[r²SCAN] Co2Ge (space group Pnma), (001) surface: work function = 4.64 eV
[PBEsol] Ce2Pd2Cd (space group P4/mbm), (100) surface, 7.7 Å film: work function = 2.85 eV
[r²SCAN] C3OZr4(201) surface (space group Cmmm), C3OZr4-terminated, with C3OZr4 beneath: work function = 2.86 eV
[r2SCAN+D3(BJ)] Au3Mg8Sn2(110) surface (space group Cmmm), 7.6 Å film: work function = 3.72 eV
[r²SCAN] FeGa2Ir4Mg(001) surface (space group P4/mmm), terminated by half a layer of MgGa, with 2 Ir beneath: work function = 3.77 eV
[r²SCAN] Ir2OY6(010) surface (space group P21/c), terminated by 2 Y, with Ir beneath: work function = 2.87 eV
[r²SCAN] C15 Ir2Sc(111) surface (space group Fd-3m), terminated by half a layer of Sc, with Ir beneath: work function = 3.96 eV
[PBEsol] TiMo2Al (space group F-43m), (110) surface, 4.4 Å film: work function = 4.55 eV
[r2SCAN+rVV10] BiPdYb(110) surface (space group F-43m), BiPdYb-terminated, with BiPdYb beneath: work function = 3.92 eV
[r²SCAN] Al3Hf2Rh(10-11) surface (space group R-3m), RhAl2-terminated, with Hf beneath: work function = 4.52 eV
[r²SCAN] Ca3Zn8(001) surface (space group Immm), Ca-terminated, with Zn beneath: work function = 2.67 eV
[r²SCAN] B5Y2(001) surface (space group P21/c), terminated by 2 Y, with B beneath: work function = 2.60 eV
[r²SCAN] LaTaN3 (space group P21/c), (012) surface: work function = 4.59 eV
[LDA] La3Ni4Ga2 (space group C2/m), (010) surface, 8.4 Å film: work function = 3.46 eV
[r²SCAN] Ca4Fe9O17 (space group C2), (100) surface, ending in 2 O over Ca: work function = 4.43 eV
[PBEsol] CoNiP2Sr(100) surface (space group I-4m2), 5.7 Å film: work function = 3.76 eV
[PBEsol] α-Cr(311) surface, 5.5 Å film: work function = 4.20 eV [lab value: Cr (Im-3m): work function = 4.5 eV (in vacuum)]
[r²SCAN] BiCaCr2O8(110) surface (space group I-4m2), terminated by 2 O, with CaCr beneath: work function = 5.01 eV
[HSE06] Ag2Pt3(10-11) surface (space group R-3m), 4.8 Å film: work function = 5.22 eV
[r²SCAN] Ba2MgNbO6(211) surface (space group Fm-3m): work function = 5.80 eV
[rev-vdW-DF2] Hf3S8Te2Zr2, Nb-on-Zr substitution (next to 6 S) in a sheet, 1 in 4 (remark: doubtful): work function = 5.32 eV
[r²SCAN] Ni8GeSi7 (space group P-1), (1-11) surface, no spin: work function = 4.67 eV
[r²SCAN] BFe2Ni(001) surface (space group I-4): work function = 4.87 eV
[r²SCAN] TaMn2B4 (space group Immm), (110) surface: work function = 4.48 eV